DFT results

OFR2 predicts that Sr2AlNbO6 [Fm-3m, no. 225] has a cell volume (40 atoms) of 469.7 Å³.

PET-MAD-S 1.6 (machine-learned potential) gives SrRu2Ge2 [Fddd, no. 70] a cell volume of 816.3 Å³, a number of formula units Z of 8 and a volume per atom of 20.41 Å³.

HISS gives Ni2Te [P6_3/mmc, no. 194] a cell volume of 90.88 Å³, a number of atoms in the cell of 6 and a volume per atom of 15.15 Å³.

PBEsol gives ErPdAs2 [P4/nmm] (remark: not the ground state) a cell volume (8 atoms) of 148.8 Å³ and a volume per atom of 18.60 Å³.

SevenNet-0+D3(BJ) (machine-learned potential) predicts that LuIn3O6 [R3, no. 146] has a cell volume (hexagonal axes, 30 atoms) of 395.2 Å³ and a volume per atom of 13.17 Å³.

PET-OMat-S (machine-learned potential) predicts that BaSrAgBi [F-43m, no. 216] has a cell volume (16 atoms) of 573.7 Å³ and a volume per atom of 35.86 Å³.

OFR2 predicts that AlV4S8 [F-43m] has a cell volume of 875.2 Å³ and a number of atoms in the cell of 52.

SevenNet-l3i5 (machine-learned potential) predicts that CdZn2Te3 [P3m1, no. 156] has a cell volume of 190.6 Å³ and a number of formula units Z of 1.

r2SCAN+rVV10 predicts that Si3BP5 [C2/m] has a cell volume of 1239 Å³, a number of atoms in the cell of 72 and a volume per atom of 17.21 Å³.

HSE06 gives KLiSnS2 [C2/m] a cell volume (Z = 4) of 548.4 Å³.

r2SCAN gives Zr2HfGa5 [I4mm, no. 107] a cell volume of 284.0 Å³ and a number of formula units Z of 2.

r2SCAN predicts that Y2RuO6 [P2_12_12_1, no. 19] has a cell volume (Z = 4) of 455.0 Å³ and a volume per atom of 12.64 Å³.

PBEsol predicts that AgGa3Al [P63mc] has a cell volume (Z = 2) of 168.2 Å³.

PBEsol predicts that MgCu2TiO4 [I-4, no. 82] has a cell volume of 187.7 Å³ and a number of formula units Z of 2.

PET-OMat-S (machine-learned potential) gives Ti2W2Ru6CoNi5 [I-42m, no. 121] a cell volume of 418.2 Å³ and a number of atoms in the cell of 32.

r2SCAN gives Sr2CdUO6 [P21/c] a cell volume (Z = 2) of 300.2 Å³.

r2SCAN predicts that BiCu3S4 [I-42m, no. 121] has a cell volume (16 atoms) of 323.4 Å³.

MACE-MPA-0 (machine-learned potential) gives RhCo2Ir2Al5 [P4/mmm] a cell volume of 128.4 Å³ and a number of formula units Z of 1.

r2SCAN+rVV10 predicts that CaCd2ZnSe4 [I-42m, no. 121] has a cell volume of 449.9 Å³ and a number of atoms in the cell of 16.

rev-vdW-DF2 predicts that NHS2F6 [P1] has a cell volume (Z = 1) of 148.0 Å³.

r2SCAN predicts that Be3Zn2SeTe4 [R3m, no. 160] has a cell volume (hexagonal axes, 30 atoms) of 714.4 Å³ and a volume per atom of 23.81 Å³.

r2SCAN gives Mo4O5 [I4_1/amd, no. 141] a cell volume of 846.7 Å³, a number of atoms in the cell of 72 and a volume per atom of 11.76 Å³.

PBEsol gives PbCdTeSe [P4/mmm, no. 123] a cell volume of 111.6 Å³ and a number of atoms in the cell of 4.

PBEsol gives HfGe [Pnma, no. 62] a cell volume of 142.5 Å³ and a number of formula units Z of 4.

r2SCAN gives Sr3Fe2O7 [I4/mmm] a cell volume (24 atoms) of 294.5 Å³ and a volume per atom of 12.27 Å³.

HSE06 predicts that CuPt-ordered Ga0.5Al0.5As has a cell volume (hexagonal axes, 12 atoms) of 275.2 Å³.

r2SCAN gives Ba2YPdO6 [Fm-3m, no. 225] a cell volume (40 atoms) of 581.5 Å³.

r2SCAN+rVV10 predicts that MgNbI6 [F222] has a cell volume of 2331 Å³ and a number of formula units Z of 8.

r2SCAN gives CsLuS2 [R-3m] a cell volume (hexagonal axes, Z = 3) of 333.7 Å³.

r2SCAN gives Ra2BaTiO5 [C2/m, no. 12] a cell volume (36 atoms) of 635.0 Å³.

r2SCAN predicts that delafossite CuInO2 [R-3m] has a cell volume (hexagonal axes, Z = 3) of 164.0 Å³.

MACE-MPA-0 (machine-learned potential) gives Co8In [I4/mmm, no. 139] a cell volume (Z = 2) of 216.2 Å³.